[the Bethe-Salpeter equation (on r2SCAN's bands)] Ba₈Sc₃Sb₅O₂₄ in Pm3̄m, gap: G0W0: BSE binding energy of the lowest singlet exciton = 0.314 eV, total oscillator strength of the lowest bright exciton = 1.07 per nm³, lowest bright exciton oscillator strength for optimally polarised light = 1.1 per nm³
[the Bethe-Salpeter equation (on r2SCAN's bands)] Sc₂GeO₅ in C2/c: BSE binding energy of the lowest singlet exciton = 0.841 eV, singlet–triplet energy gap ΔE_ST = 73.2 meV, lowest bright exciton oscillator strength for optimally polarised light = 1.2 per nm³, total oscillator strength of the lowest bright exciton = 0.40 per nm³, offset above S_1 of the lowest singlet exciton that is not optically dark = 0.000 meV, first bright exciton energy above S_1 = 0.000 meV
[the Bethe-Salpeter equation (on r2SCAN's bands)] KB₃S₅ in P1, gap: G0W0: BSE binding energy of the lowest singlet exciton = 0.861 eV, first bright exciton energy above S_1 = 215 meV, offset above S_1 of the lowest singlet exciton that is not optically dark = 0.000 meV, total oscillator strength of the lowest bright exciton = 1.02 per nm³, lowest bright exciton oscillator strength for optimally polarised light = 3.1 per nm³, singlet–triplet energy gap ΔE_ST = 224.2 meV